* Zr₃YN₄ (space group Pm3̄m): r2SCAN plasma frequency 7.27 eV, rms Fermi velocity 9.61 ×10⁵ m/s, resistivity times mean free path 9.04 ×10⁻¹⁶ Ω m²
* Ga₂PdLu (space group Cmcm): r2SCAN plasma frequency 4.73 eV, rms Fermi velocity 6.69 ×10⁵ m/s, resistivity times mean free path 15.4 ×10⁻¹⁶ Ω m², lowest plasma frequency 4.54 eV, highest plasma frequency 4.98 eV, resistivity times mean free path along best axis 13.2 ×10⁻¹⁶ Ω m²
* GaV₄Ti (space group Cmmm): r2SCAN plasma frequency 2.09 eV, rms Fermi velocity 1.96 ×10⁵ m/s, resistivity times mean free path 22.8 ×10⁻¹⁶ Ω m², lowest plasma frequency 1.91 eV, highest plasma frequency 2.28 eV, resistivity times mean free path along best axis 18.6 ×10⁻¹⁶ Ω m²
* GaMnCu₂Te₄ (space group I4̄2m): r2SCAN+rVV10 plasma frequency 2.67 eV, rms Fermi velocity 4.63 ×10⁵ m/s, resistivity times mean free path 35.8 ×10⁻¹⁶ Ω m², lowest plasma frequency 2.66 eV, highest plasma frequency 2.67 eV, resistivity times mean free path along best axis 35.7 ×10⁻¹⁶ Ω m²
* RuMgAs (space group P6̄2m): r2SCAN plasma frequency 2.89 eV, rms Fermi velocity 4.30 ×10⁵ m/s, resistivity times mean free path 26.8 ×10⁻¹⁶ Ω m², lowest plasma frequency 1.90 eV, highest plasma frequency 4.21 eV, resistivity times mean free path along best axis 12.9 ×10⁻¹⁶ Ω m²
* TlCoUS3 (space group Cmcm): r2SCAN plasma frequency 1.55 eV, rms Fermi velocity 2.83 ×10⁵ m/s, resistivity times mean free path 62.0 ×10⁻¹⁶ Ω m², lowest plasma frequency 0.23 eV, highest plasma frequency 1.97 eV, resistivity times mean free path along best axis 41.3 ×10⁻¹⁶ Ω m²
* InTa₃C (space group Cmcm): r2SCAN plasma frequency 3.27 eV, rms Fermi velocity 4.01 ×10⁵ m/s, resistivity times mean free path 21.3 ×10⁻¹⁶ Ω m², lowest plasma frequency 3.13 eV, highest plasma frequency 3.46 eV, resistivity times mean free path along best axis 20.0 ×10⁻¹⁶ Ω m²
* Pt₆Sr₂BAs (space group I4mm): r2SCAN plasma frequency 3.58 eV, rms Fermi velocity 7.34 ×10⁵ m/s, resistivity times mean free path 29.0 ×10⁻¹⁶ Ω m², lowest plasma frequency 3.30 eV, highest plasma frequency 4.08 eV, resistivity times mean free path along best axis 22.0 ×10⁻¹⁶ Ω m²
* Ga₈Fe₄La (space group I4/mmm): r2SCAN plasma frequency 2.68 eV, rms Fermi velocity 3.31 ×10⁵ m/s, resistivity times mean free path 24.4 ×10⁻¹⁶ Ω m², lowest plasma frequency 2.63 eV, highest plasma frequency 2.76 eV, resistivity times mean free path along best axis 22.6 ×10⁻¹⁶ Ω m²
* TaZr₃Ca₄N₈ (space group R3̄m): r2SCAN plasma frequency 3.38 eV, rms Fermi velocity 6.49 ×10⁵ m/s, resistivity times mean free path 28.2 ×10⁻¹⁶ Ω m², lowest plasma frequency 3.32 eV, highest plasma frequency 3.42 eV, resistivity times mean free path along best axis 27.9 ×10⁻¹⁶ Ω m²
* Ga₄Ni₂Ti₃ (space group C2/m): r2SCAN plasma frequency 2.34 eV, rms Fermi velocity 2.43 ×10⁵ m/s, resistivity times mean free path 24.2 ×10⁻¹⁶ Ω m², lowest plasma frequency 2.08 eV, highest plasma frequency 2.71 eV, resistivity times mean free path along best axis 18.2 ×10⁻¹⁶ Ω m²
* Zn₄Au₃PdSr₂ (space group P4̄m2): r2SCAN plasma frequency 4.96 eV, rms Fermi velocity 6.87 ×10⁵ m/s, resistivity times mean free path 14.6 ×10⁻¹⁶ Ω m², lowest plasma frequency 3.73 eV, highest plasma frequency 5.47 eV, resistivity times mean free path along best axis 11.7 ×10⁻¹⁶ Ω m²